Calculated properties

PBE predicts that Cu₂SiO₄ (I4₁/amd, No. 141) (remark: other calculations of this phase find no net moment) has a magnetic moment per formula unit of 1.92 μB.